With rVV10, we obtain for Fe₃CoPd₂ (C2/m) a magnetic moment of 1.71 μB/atom.

With r2SCAN meta-GGA, we obtain for the 99Ru nuclear gamma resonance (NGR) spectrum of CrRu₃ (Pmm2) a mean isomer shift against Ru metal of 0.07 mm/s.

Calculations on C12H16I3KMnO15 (P1) with r2SCAN+U+rVV10 shifted to the HSE06 gap yield a refractive index at long wavelengths of 1.81, an electronic permittivity of 3.28, a refractive index at 589 nm of 1.90, a birefringence at long wavelengths of 0.420, a birefringence at 589 nm of 0.589 and an onset of direct absorption at 1 per μm of 3.10 eV.

Calculations on (SiO₂)₀.₅₅(MgO)₀.₃₉₂(Al₂O₃)₀.₀₅₈ glass with r2SCAN+rVV10 (remark: a learned potential made the glass) yield a mean Born charge (Al) of 2.68 e, a mean Born charge (Mg) of 2.03 e, a mean Born charge (O) of -1.68 e and a mean Born charge (Si) of 3.08 e.

Calculations on Te vacancy in Sn2As2Te5 (P-3m1) (site 2d at 1/3 2/3 0.42) with DD-RSH-CAM (remark: further charges may be stable) yield a transition level above valence band (+2/0) of 0.12 eV and a transition level below conduction band (+2/0) of 0.07 eV.

With r2SCAN with HSE06 band edges, we obtain for a gallium-on-calcium antisite (Ga(Ca)) in Ca₆GaN₅ (P6₃/mcm) (optimal growth conditions for forming the defect) a formation energy with Fermi level in mid gap of 0.28 eV.

Calculations on Np2AsSe (P4/mmm) with r2SCAN meta-GGA yield a formation energy of -1.62 eV/atom.

Calculations on Na₂CuSnCl₆ (R3) (at a pressure of 1 GPa) with PBEsol+DMFT yield a largest lasting moment of a d shell in the paramagnet of 0.004 μB, a largest instantaneous moment of a d shell of 0.202 μB and a mass enhancement of the quasiparticles of 1.000.